Computed values

| Compound | Symmetry | Method | Result |
|---|---|---|---|
| Zn11AgLa | C2/m, monoclinic | r²SCAN | Fermi-level DOS projected onto La 5d orbitals (per eV per La atom) 0.74; Fermi-level DOS projected onto La 4f orbitals (per eV per La atom) 0.081; Fermi-level DOS projected onto Ag 4d orbitals (per eV per Ag atom) 0.037; Fermi-level DOS projected onto Zn 3d orbitals (per eV per Zn atom) 0.006 |
| Ir5MgY2B2 | P4/mbm, tetragonal | r²SCAN | Fermi-level DOS projected onto Y 4d orbitals (per eV per Y atom) 0.32; Fermi-level DOS projected onto Ir 5d orbitals (per eV per Ir atom) 0.26; Fermi-level DOS projected onto B 2p orbitals (per eV per B atom) 0.16 |
| Al10Rh2Y | Cmcm, orthorhombic | r²SCAN | Fermi-level DOS projected onto Y 4d orbitals (per eV per Y atom) 0.68; Fermi-level DOS projected onto Rh 4d orbitals (per eV per Rh atom) 0.24; Fermi-level DOS projected onto Al 3p orbitals (per eV per Al atom) 0.18 |
| Ni6Mg2C | Fm-3m, cubic | r²SCAN | Fermi-level DOS projected onto Ni 3d orbitals (per eV per Ni atom) 0.088; Fermi-level DOS projected onto C 2p orbitals (per eV per C atom) 0.064 |
| Mn6V5Ti | Cmmm, orthorhombic | r²SCAN | Fermi-level DOS projected onto Ti 3d orbitals (per eV per Ti atom) 0.84; Fermi-level DOS projected onto V 3d orbitals (per eV per V atom) 0.35; Fermi-level DOS projected onto Mn 3d orbitals (per eV per Mn atom) 0.41 |
| Ni6SiSe2 | I4mm, tetragonal | r²SCAN | Fermi-level DOS projected onto Ni 3d orbitals (per eV per Ni atom) 0.47; Fermi-level DOS projected onto Si 3p orbitals (per eV per Si atom) 0.17; Fermi-level DOS projected onto Se 4p orbitals (per eV per Se atom) 0.33 |
| PtIrRhTa | Pmmm, orthorhombic | r²SCAN | Fermi-level DOS projected onto Ta 5d orbitals (per eV per Ta atom) 0.20; Fermi-level DOS projected onto Rh 4d orbitals (per eV per Rh atom) 0.86; Fermi-level DOS projected onto Ir 5d orbitals (per eV per Ir atom) 0.73; Fermi-level DOS projected onto Pt 5d orbitals (per eV per Pt atom) 0.55 |
| Au4Cu5Rh | P4/mmm, tetragonal | r²SCAN | Fermi-level DOS projected onto Rh 4d orbitals (per eV per Rh atom) 1.80; Fermi-level DOS projected onto Cu 3d orbitals (per eV per Cu atom) 0.17; Fermi-level DOS projected onto Au 5d orbitals (per eV per Au atom) 0.090 |
| Rh2DyB2C | I4/mmm, tetragonal | r²SCAN | Fermi-level DOS projected onto Dy 5d orbitals (per eV per Dy atom) 0.24; Fermi-level DOS projected onto Rh 4d orbitals (per eV per Rh atom) 0.52; Fermi-level DOS projected onto B 2p orbitals (per eV per B atom) 0.15; Fermi-level DOS projected onto C 2p orbitals (per eV per C atom) 0.28 |
| BiGa2Pt3 | Cmcm, orthorhombic | r²SCAN | Fermi-level DOS projected onto Pt 5d orbitals (per eV per Pt atom) 0.23; Fermi-level DOS projected onto Ga 4s orbitals (per eV per Ga atom) 0.078; Fermi-level DOS projected onto Ga 4p orbitals (per eV per Ga atom) 0.31; Fermi-level DOS projected onto Bi 6s orbitals (per eV per Bi atom) 0.074; Fermi-level DOS projected onto Bi 6p orbitals (per eV per Bi atom) 0.48 |
| HfNi2Ge | P6_3/mmc, hexagonal | r²SCAN | Fermi-level DOS projected onto Ni 3d orbitals (per eV per Ni atom) 0.77; Fermi-level DOS projected onto Hf 5d orbitals (per eV per Hf atom) 0.81; Fermi-level DOS projected onto Ge 4s orbitals (per eV per Ge atom) 0.014; Fermi-level DOS projected onto Ge 4p orbitals (per eV per Ge atom) 0.46 |
| Sc5SiSe5 | C2/m, monoclinic | r²SCAN | Fermi-level DOS projected onto Sc 3d orbitals (per eV per Sc atom) 0.42; Fermi-level DOS projected onto Si 3p orbitals (per eV per Si atom) 0.073; Fermi-level DOS projected onto Se 4p orbitals (per eV per Se atom) 0.036 |
| SrZn2In3 | C2/m | r²SCAN | Fermi-level DOS projected onto Sr 4d orbitals (per eV per Sr atom) 0.42; Fermi-level DOS projected onto Zn 3d orbitals (per eV per Zn atom) 0.009; Fermi-level DOS projected onto In 5s orbitals (per eV per In atom) 0.060; Fermi-level DOS projected onto In 5p orbitals (per eV per In atom) 0.37 |
| AuTh2Si3 | P-6m2, hexagonal | r²SCAN | Fermi-level DOS projected onto Th 6d orbitals (per eV per Th atom) 0.38; Fermi-level DOS projected onto Th 5f orbitals (per eV per Th atom) 0.30; Fermi-level DOS projected onto Au 5d orbitals (per eV per Au atom) 0.047; Fermi-level DOS projected onto Si 3p orbitals (per eV per Si atom) 0.15 |
| Al5Pt2Sr | Immm, orthorhombic | r²SCAN | Fermi-level DOS projected onto Sr 4d orbitals (per eV per Sr atom) 0.24; Fermi-level DOS projected onto Pt 5d orbitals (per eV per Pt atom) 0.16; Fermi-level DOS projected onto Al 3p orbitals (per eV per Al atom) 0.26 |
| IrCuCa2N2 | Pmmm, orthorhombic | r²SCAN | Fermi-level DOS projected onto Ca 3d orbitals (per eV per Ca atom) 0.069; Fermi-level DOS projected onto Cu 3d orbitals (per eV per Cu atom) 0.21; Fermi-level DOS projected onto Ir 5d orbitals (per eV per Ir atom) 0.40; Fermi-level DOS projected onto N 2p orbitals (per eV per N atom) 0.25 |
| Sn2Pd2La | P4/nmm, tetragonal | r²SCAN | Fermi-level DOS projected onto La 5d orbitals (per eV per La atom) 0.84; Fermi-level DOS projected onto La 4f orbitals (per eV per La atom) 0.10; Fermi-level DOS projected onto Pd 4d orbitals (per eV per Pd atom) 0.26; Fermi-level DOS projected onto Sn 5s orbitals (per eV per Sn atom) 0.054; Fermi-level DOS projected onto Sn 5p orbitals (per eV per Sn atom) 0.46 |
| Ga3Mg6La2 | P-62m, hexagonal | r²SCAN | Fermi-level DOS projected onto La 5d orbitals (per eV per La atom) 0.94; Fermi-level DOS projected onto La 4f orbitals (per eV per La atom) 0.12; Fermi-level DOS projected onto Ga 4s orbitals (per eV per Ga atom) 0.017; Fermi-level DOS projected onto Ga 4p orbitals (per eV per Ga atom) 0.73 |
| ZnZr6O | P-1, triclinic | r²SCAN | Fermi-level DOS projected onto Zr 4d orbitals (per eV per Zr atom) 0.69; Fermi-level DOS projected onto Zn 3d orbitals (per eV per Zn atom) 0.014; Fermi-level DOS projected onto O 2p orbitals (per eV per O atom) 0.035 |
| InGa5Sn | P4/mmm | r²SCAN | Fermi-level DOS projected onto In 5s orbitals (per eV per In atom) 0.14; Fermi-level DOS projected onto In 5p orbitals (per eV per In atom) 0.17; Fermi-level DOS projected onto Ga 4s orbitals (per eV per Ga atom) 0.11; Fermi-level DOS projected onto Ga 4p orbitals (per eV per Ga atom) 0.28; Fermi-level DOS projected onto Sn 5s orbitals (per eV per Sn atom) 0.067; Fermi-level DOS projected onto Sn 5p orbitals (per eV per Sn atom) 0.47 |
| Ru2CaAs2 | I4/mmm, tetragonal | r²SCAN | Fermi-level DOS projected onto Ca 3d orbitals (per eV per Ca atom) 0.13; Fermi-level DOS projected onto Ru 4d orbitals (per eV per Ru atom) 0.36; Fermi-level DOS projected onto As 4s orbitals (per eV per As atom) 0.032; Fermi-level DOS projected onto As 4p orbitals (per eV per As atom) 0.13 |
| Ag6MgGe | P4/mmm, tetragonal | r²SCAN | Fermi-level DOS projected onto Ag 4d orbitals (per eV per Ag atom) 0.049; Fermi-level DOS projected onto Ge 4s orbitals (per eV per Ge atom) 0.11; Fermi-level DOS projected onto Ge 4p orbitals (per eV per Ge atom) 0.65 |
| Bi4RhLa2 | P-4m2, tetragonal | r2SCAN+rVV10 | Fermi-level DOS projected onto La 5d orbitals (per eV per La atom) 0.68; Fermi-level DOS projected onto La 4f orbitals (per eV per La atom) 0.11; Fermi-level DOS projected onto Rh 4d orbitals (per eV per Rh atom) 1.36; Fermi-level DOS projected onto Bi 6s orbitals (per eV per Bi atom) 0.022; Fermi-level DOS projected onto Bi 6p orbitals (per eV per Bi atom) 0.64 |
| Zn5RuSc6 | Cmmm, orthorhombic | r²SCAN | Fermi-level DOS projected onto Sc 3d orbitals (per eV per Sc atom) 0.89; Fermi-level DOS projected onto Ru 4d orbitals (per eV per Ru atom) 0.23; Fermi-level DOS projected onto Zn 3d orbitals (per eV per Zn atom) 0.017 |
| Pt3CoY4 | Pmm2, orthorhombic | r²SCAN | Fermi-level DOS projected onto Y 4d orbitals (per eV per Y atom) 0.81; Fermi-level DOS projected onto Pt 5d orbitals (per eV per Pt atom) 0.13; Fermi-level DOS projected onto Co 3d orbitals (per eV per Co atom) 0.64 |
| ZnCuPt2Sc4 | R-3m, rhombohedral | r²SCAN | Fermi-level DOS projected onto Sc 3d orbitals (per eV per Sc atom) 0.63; Fermi-level DOS projected onto Pt 5d orbitals (per eV per Pt atom) 0.21; Fermi-level DOS projected onto Cu 3d orbitals (per eV per Cu atom) 0.12; Fermi-level DOS projected onto Zn 3d orbitals (per eV per Zn atom) 0.012 |
| ZnIr2HfLa | I-4m2, tetragonal | r²SCAN | Fermi-level DOS projected onto La 5d orbitals (per eV per La atom) 0.58; Fermi-level DOS projected onto La 4f orbitals (per eV per La atom) 0.074; Fermi-level DOS projected onto Hf 5d orbitals (per eV per Hf atom) 0.68; Fermi-level DOS projected onto Ir 5d orbitals (per eV per Ir atom) 0.25; Fermi-level DOS projected onto Zn 3d orbitals (per eV per Zn atom) 0.012 |
| BaPd2SnP | P4/nmm | r²SCAN | Fermi-level DOS projected onto Ba 5d orbitals (per eV per Ba atom) 0.44; Fermi-level DOS projected onto Pd 4d orbitals (per eV per Pd atom) 0.37; Fermi-level DOS projected onto Sn 5s orbitals (per eV per Sn atom) 0.070; Fermi-level DOS projected onto Sn 5p orbitals (per eV per Sn atom) 0.40; Fermi-level DOS projected onto P 3p orbitals (per eV per P atom) 0.69 |
| Y3Ir2Ga2 | Pbcm | r²SCAN | Fermi-level DOS projected onto Y 4d orbitals (per eV per Y atom) 0.61; Fermi-level DOS projected onto Ir 5d orbitals (per eV per Ir atom) 0.28; Fermi-level DOS projected onto Ga 4s orbitals (per eV per Ga atom) 0.023; Fermi-level DOS projected onto Ga 4p orbitals (per eV per Ga atom) 0.43 |
| TaAl4 | I4/m | r²SCAN | Fermi-level DOS projected onto Ta 5d orbitals (per eV per Ta atom) 0.93; Fermi-level DOS projected onto Al 3p orbitals (per eV per Al atom) 0.32 |
| BiSc6P2Se3 | C2/m, monoclinic | r²SCAN | Fermi-level DOS projected onto Sc 3d orbitals (per eV per Sc atom) 0.64; Fermi-level DOS projected onto Bi 6s orbitals (per eV per Bi atom) 0.004; Fermi-level DOS projected onto Bi 6p orbitals (per eV per Bi atom) 0.12; Fermi-level DOS projected onto P 3p orbitals (per eV per P atom) 0.033; Fermi-level DOS projected onto Se 4p orbitals (per eV per Se atom) 0.057 |
| Ti3V3Sn2 | Pmm2 | r²SCAN | Fermi-level DOS projected onto Ti 3d orbitals (per eV per Ti atom) 1.15; Fermi-level DOS projected onto V 3d orbitals (per eV per V atom) 0.80; Fermi-level DOS projected onto Sn 5s orbitals (per eV per Sn atom) 0.012; Fermi-level DOS projected onto Sn 5p orbitals (per eV per Sn atom) 0.14 |